Cu1 In1 Mn2 Te4 in #121 / r2SCAN / unit-cell volume (16 atoms) 492.3 Å³
Cd2 In1 Na1 S4 in #38 / SevenNet-l3i5 (machine-learned potential) / unit-cell volume (16 atoms) 434.5 Å³ / volume per atom 27.16 Å³
Ag3 In4 in #139 / LDA / unit-cell volume 278.3 Å³ / number of atoms in the cell 14
As4 Hg1 Mg1 Si2 in #82 / r²SCAN+rVV10 / unit-cell volume 374.9 Å³ / number of atoms in the cell 16
Na4 S8 Sn3 in #15 / r2SCAN / unit-cell volume 1468 Å³ / number of formula units Z 4 / volume per atom 24.46 Å³
Ga4AsPN2 in P-42m / PBEsol / unit-cell volume 127.0 Å³ / number of formula units Z 1
Al1 Mn1 Ni6 in #123 / r2SCAN / unit-cell volume (8 atoms) 88.56 Å³
Sr3ONF in Imm2 / HSE06 / unit-cell volume (12 atoms) 218.8 Å³ / volume per atom 18.23 Å³
As2 Co1 O6 in #162 / PBEsol (remark: not the ground state) / unit-cell volume (Z = 1) 88.36 Å³ / volume per atom 9.818 Å³
H1 Lu1 Se1 Te1 in #6 / rVV10 / unit-cell volume (8 atoms) 209.4 Å³ / volume per atom 26.18 Å³
H3 Na1 Pt1 in #63 / r2SCAN / unit-cell volume (20 atoms) 205.8 Å³
Cl1 I1 Si1 in #12 / r2SCAN / unit-cell volume (Z = 4) 423.0 Å³
Fe3 Ir2 Ni3 Pt4 in #10 / PET-OMat-S (machine-learned potential) / unit-cell volume 161.4 Å³ / number of atoms in the cell 12 / volume per atom 13.45 Å³
ZrPtS4 in C2/m / rVV10 / unit-cell volume (Z = 2) 257.0 Å³ / volume per atom 21.42 Å³
As2 B1 In2 Sb1 in #44 / PET-OMat-S+D3(BJ) (machine-learned potential) / unit-cell volume 293.1 Å³ / number of formula units Z 2 / volume per atom 24.42 Å³
Ge1 O6 Pb2 Si1 in #163 / r²SCAN+rVV10 / unit-cell volume (20 atoms) 291.4 Å³
Pd5 Si1 Sn1 in #160 / PBE / unit-cell volume (hexagonal axes) 353.7 Å³ / number of atoms in the cell 21
PbBi2S4 in R-3m / rev-vdW-DF2 / unit-cell volume (hexagonal axes, 21 atoms) 560.7 Å³
Cu1 Fe1 Na2 O4 in #84 / r²SCAN+U / unit-cell volume 210.2 Å³ / number of atoms in the cell 16
fluorite-type platinum dialuminide / PBE+rVV10L / unit-cell volume 208.8 Å³ / number of formula units Z 4
Bi2 Sb2 Se3 Te3 in #12 / r²SCAN+D3(BJ) / unit-cell volume 617.2 Å³ / number of atoms in the cell 20
cesium hexabromotungstate(IV) in #225 / PET-OMAD-S (machine-learned potential) / unit-cell volume (36 atoms) 1173 Å³
AuAgBr6 in P312 / PBEsol / unit-cell volume (Z = 1) 210.4 Å³
In1 Mg1 Y1 Zn2 in #119 / r2SCAN / unit-cell volume (10 atoms) 208.0 Å³